Simulation summary

V2RhC (space group R3m) by MACE-MPA-0 (machine-learned potential) -> Voigt–Reuss–Hill shear modulus 80.09 GPa, aggregate Young's modulus Y (VRH) 212.3 GPa, second-order elastic constant C11 331.3 GPa, second-order elastic constant C12 140.1 GPa, second-order elastic constant C13 136.1 GPa, second-order elastic constant C33 340.6 GPa
NiFe3O6 (space group Cmmm) by CHGNet 0.3.0 (machine-learned potential) (remark: not the ground state) -> Voigt–Reuss–Hill shear modulus 39.24 GPa, aggregate Young's modulus Y (VRH) 109.4 GPa, ν_H 0.394, polycrystalline longitudinal elastic wave velocity v_l 6.751 km/s, v_t (polycrystal) 2.823 km/s, Debye temperature Θ_D from the average sound velocity 429.2 K
Y3Cu4SiGe3 (space group Imm2) by SevenNet-0 (machine-learned potential) -> Voigt–Reuss–Hill shear modulus 37.05 GPa, aggregate Young's modulus Y (VRH) 99.24 GPa, maximum zone-centre phonon frequency ω_max of the modelled cell 307.9 cm^-1, mixing energy relative to Y3Cu4Si4 and Y3Cu4Ge4 in the Immm structure 1.374 meV atom⁻¹, ν_H 0.339, polycrystalline longitudinal elastic wave velocity v_l 4.814 km/s
Au2SnBi (space group Cm) by PET-MAD-S 1.6 (machine-learned potential) -> Voigt–Reuss–Hill shear modulus 16.98 GPa, aggregate Young's modulus Y (VRH) 47.28 GPa, maximum zone-centre phonon frequency ω_max of the modelled cell 157.8 cm^-1, total energy with respect to the Pmmn-ordered phase 5.179 meV atom⁻¹, ν_H 0.393, polycrystalline longitudinal elastic wave velocity v_l 2.784 km/s
NaLiZnGeSe4 (space group Pc) by PBEsol -> Voigt–Reuss–Hill shear modulus 10.63 GPa, aggregate Young's modulus Y (VRH) 28.78 GPa, maximum zone-centre phonon frequency ω_max of the modelled cell 333.4 cm^-1, ν_H 0.354, polycrystalline longitudinal elastic wave velocity v_l 3.435 km/s, v_t (polycrystal) 1.633 km/s
In2SSe2 (space group C2/m) by PET-MAD-S 1.6 (machine-learned potential) -> Voigt–Reuss–Hill shear modulus 24.16 GPa, aggregate Young's modulus Y (VRH) 59.98 GPa, ν_H 0.241, polycrystalline longitudinal elastic wave velocity v_l 3.595 km/s, v_t (polycrystal) 2.100 km/s, Debye temperature Θ_D from the average sound velocity 235.8 K
TaTi4W5 (space group P4/mmm) by SevenNet-0 (machine-learned potential) -> Voigt–Reuss–Hill shear modulus 40.67 GPa, aggregate Young's modulus Y (VRH) 114.8 GPa, second-order elastic constant C11 282.2 GPa, second-order elastic constant C12 176.9 GPa, second-order elastic constant C13 185.1 GPa, second-order elastic constant C33 270.7 GPa
SrAuSeF (space group P4/nmm) by LDA -> Voigt–Reuss–Hill shear modulus 26.97 GPa, aggregate Young's modulus Y (VRH) 72.34 GPa, second-order elastic constant C11 129.2 GPa, second-order elastic constant C12 59.21 GPa, second-order elastic constant C13 62.94 GPa
PdAg2Au2 (space group Pmmn), 2:2 superlattice by PET-OMAD-S (machine-learned potential) -> Voigt–Reuss–Hill shear modulus 39.06 GPa, aggregate Young's modulus Y (VRH) 107.7 GPa, ν_H 0.378, polycrystalline longitudinal elastic wave velocity v_l 3.690 km/s, v_t (polycrystal) 1.634 km/s, Debye temperature Θ_D from the average sound velocity 216.7 K
VCrPt6 (space group P4/mmm) by MACE-MPA-0 (machine-learned potential) -> Voigt–Reuss–Hill shear modulus 109.7 GPa, aggregate Young's modulus Y (VRH) 287.5 GPa, second-order elastic constant C11 404.5 GPa, second-order elastic constant C12 152.5 GPa, second-order elastic constant C13 198.8 GPa, second-order elastic constant C33 372.5 GPa
ZrPtCoZn (space group I-4m2) by PET-OMat-S (machine-learned potential) -> Voigt–Reuss–Hill shear modulus 31.52 GPa, aggregate Young's modulus Y (VRH) 88.60 GPa, ν_H 0.405, polycrystalline longitudinal elastic wave velocity v_l 4.250 km/s, v_t (polycrystal) 1.696 km/s, Debye temperature Θ_D from the average sound velocity 229.2 K
ordered In0.5Ga0.5P (space group P3m1), 1:1 superlattice by MACE-MPA-0+D3(BJ) (machine-learned potential) -> Voigt–Reuss–Hill shear modulus 32.73 GPa, aggregate Young's modulus Y (VRH) 85.65 GPa, ν_H 0.308, H_V (empirical estimate) 4.943 GPa, polycrystalline longitudinal elastic wave velocity v_l 5.163 km/s, v_t (polycrystal) 2.718 km/s
Cu2CoCl4 (space group I-42m) by MACE-MPA-0 (machine-learned potential) -> Voigt–Reuss–Hill shear modulus 7.63 GPa, aggregate Young's modulus Y (VRH) 20.00 GPa, second-order elastic constant C11 22.45 GPa, second-order elastic constant C12 11.97 GPa, second-order elastic constant C13 16.53 GPa, second-order elastic constant C33 26.26 GPa
La3As2Te (space group Immm) by SevenNet-0 (machine-learned potential) -> Voigt–Reuss–Hill shear modulus 25.36 GPa, aggregate Young's modulus Y (VRH) 66.86 GPa, ν_H 0.318, polycrystalline longitudinal elastic wave velocity v_l 3.917 km/s, v_t (polycrystal) 2.024 km/s, Debye temperature Θ_D from the average sound velocity 214.7 K
FrRbKNaOBr2 (space group Imm2) by PET-MAD-S 1.6+D3(BJ) (machine-learned potential) -> Voigt–Reuss–Hill shear modulus 8.55 GPa, aggregate Young's modulus Y (VRH) 21.82 GPa, maximum zone-centre phonon frequency ω_max of the modelled cell 344.0 cm^-1, mixing energy relative to FrRbK2OBr2 and FrRbNa2OBr2 in the I4mm structure -4.218 meV atom⁻¹, ν_H 0.276, polycrystalline longitudinal elastic wave velocity v_l 2.618 km/s
Rb2KCu3As2 (space group R-3m) by MACE-MPA-0 (machine-learned potential) -> Voigt–Reuss–Hill shear modulus 5.12 GPa, aggregate Young's modulus Y (VRH) 14.16 GPa, second-order elastic constant C11 33.81 GPa, second-order elastic constant C12 10.59 GPa, second-order elastic constant C13 13.99 GPa, second-order elastic constant C33 37.28 GPa
Fe6Ga3Al2V (space group Immm) by MACE-MPA-0 (machine-learned potential) -> Voigt–Reuss–Hill shear modulus 77.27 GPa, aggregate Young's modulus Y (VRH) 198.6 GPa, maximum zone-centre phonon frequency ω_max of the modelled cell 321.9 cm^-1, mixing energy relative to Fe2GaAl and Fe2GaV in the Fm-3m structure -0.354 meV atom⁻¹, ν_H 0.285, polycrystalline longitudinal elastic wave velocity v_l 5.876 km/s
magnesium fluorotitanate (space group Fm-3m) by PBEsol -> Voigt–Reuss–Hill shear modulus 41.07 GPa, aggregate Young's modulus Y (VRH) 105.4 GPa, second-order elastic constant C11 198.0 GPa, second-order elastic constant C12 22.16 GPa, second-order elastic constant C44 23.29 GPa
TiSe5 (space group Cmcm) by PET-MAD-S 1.6+D3(BJ) (machine-learned potential) -> Voigt–Reuss–Hill shear modulus 13.75 GPa, aggregate Young's modulus Y (VRH) 35.38 GPa, ν_H 0.286
Sc3Bi2Te (space group P-3m1) by PET-OMAD-S (machine-learned potential) -> Voigt–Reuss–Hill shear modulus 38.35 GPa, aggregate Young's modulus Y (VRH) 95.98 GPa, second-order elastic constant C11 113.0 GPa, second-order elastic constant C12 32.13 GPa, second-order elastic constant C13 48.07 GPa, second-order elastic constant C33 96.27 GPa
AgHg2InTeSe3 (space group Cm) by PBEsol -> Voigt–Reuss–Hill shear modulus 14.13 GPa, aggregate Young's modulus Y (VRH) 38.70 GPa, maximum zone-centre phonon frequency ω_max of the modelled cell 196.1 cm^-1, mixing energy relative to AgHg2InSe4 and AgHg2InTe4 in the I-42m structure 5.655 meV atom⁻¹, ν_H 0.370, polycrystalline longitudinal elastic wave velocity v_l 3.130 km/s
Zr3Ti5N4 (space group Imm2) by PET-OMat-S (machine-learned potential) -> Voigt–Reuss–Hill shear modulus 71.25 GPa, aggregate Young's modulus Y (VRH) 189.1 GPa, maximum zone-centre phonon frequency ω_max of the modelled cell 584.7 cm^-1, mixing energy relative to Zr2N and Ti2N in the P42/mnm structure 39.04 meV atom⁻¹, ν_H 0.327, polycrystalline longitudinal elastic wave velocity v_l 6.990 km/s
YScAuAg (space group P4mm) by PET-OMAD-S (machine-learned potential) -> Voigt–Reuss–Hill shear modulus 32.40 GPa, aggregate Young's modulus Y (VRH) 86.30 GPa, second-order elastic constant C11 113.3 GPa, second-order elastic constant C12 69.96 GPa, second-order elastic constant C13 70.53 GPa, second-order elastic constant C33 121.0 GPa
Ca6HfS8 (space group Fm-3m) by MACE-MPA-0 (machine-learned potential) -> Voigt–Reuss–Hill shear modulus 32.96 GPa, aggregate Young's modulus Y (VRH) 81.26 GPa, second-order elastic constant C11 105.2 GPa, second-order elastic constant C12 23.42 GPa, second-order elastic constant C44 28.52 GPa, ν_H 0.233
PbSi5C6 (space group P-4m2) by PBEsol -> Voigt–Reuss–Hill shear modulus 147.4 GPa, aggregate Young's modulus Y (VRH) 354.0 GPa, second-order elastic constant C11 439.1 GPa, second-order elastic constant C12 30.87 GPa, second-order elastic constant C13 126.6 GPa
CaLuTeSe (space group R3m) by PET-OMat-S (machine-learned potential) -> Voigt–Reuss–Hill shear modulus 30.27 GPa, aggregate Young's modulus Y (VRH) 76.40 GPa, second-order elastic constant C11 92.04 GPa, second-order elastic constant C12 28.14 GPa, second-order elastic constant C13 40.10 GPa, second-order elastic constant C33 80.92 GPa
ordered Cd0.25Hg0.5Zn0.25Te (space group I-4) by PBEsol -> Voigt–Reuss–Hill shear modulus 16.11 GPa, aggregate Young's modulus Y (VRH) 43.03 GPa, second-order elastic constant C11 56.36 GPa, second-order elastic constant C12 37.14 GPa, second-order elastic constant C13 37.40 GPa, second-order elastic constant C33 56.87 GPa
Cd3HgSSe3 (space group Pm) by Stillinger-Weber (force field) -> Voigt–Reuss–Hill shear modulus 29.61 GPa, aggregate Young's modulus Y (VRH) 75.47 GPa, maximum zone-centre phonon frequency ω_max of the modelled cell 343.6 cm^-1, mixing energy relative to Cd4SSe3 and Hg4SSe3 in the Pm structure -2.456 meV atom⁻¹, ν_H 0.274, polycrystalline longitudinal elastic wave velocity v_l 3.921 km/s
SrMg4Ge3 (space group P4/mmm) by SevenNet-0 (machine-learned potential) -> Voigt–Reuss–Hill shear modulus 18.80 GPa, aggregate Young's modulus Y (VRH) 49.77 GPa, second-order elastic constant C11 77.30 GPa, second-order elastic constant C12 26.83 GPa, second-order elastic constant C13 35.32 GPa, second-order elastic constant C33 74.55 GPa
TlAlPAs (space group Cm) by PBEsol -> Voigt–Reuss–Hill shear modulus 31.78 GPa, aggregate Young's modulus Y (VRH) 81.68 GPa, ν_H 0.285, polycrystalline longitudinal elastic wave velocity v_l 4.322 km/s, v_t (polycrystal) 2.369 km/s
FeBiTe (space group P21/c) by PBEsol -> Voigt–Reuss–Hill shear modulus 72.19 GPa, aggregate Young's modulus Y (VRH) 175.3 GPa, ν_H 0.214, polycrystalline longitudinal elastic wave velocity v_l 4.385 km/s, v_t (polycrystal) 2.645 km/s, Debye temperature Θ_D from the average sound velocity 315.3 K
NiCu3Al2 (space group P-3m1) by PET-OMat-S (machine-learned potential) -> Voigt–Reuss–Hill shear modulus 49.36 GPa, aggregate Young's modulus Y (VRH) 131.4 GPa, second-order elastic constant C11 186.9 GPa, second-order elastic constant C12 105.4 GPa, second-order elastic constant C13 81.53 GPa, second-order elastic constant C33 258.0 GPa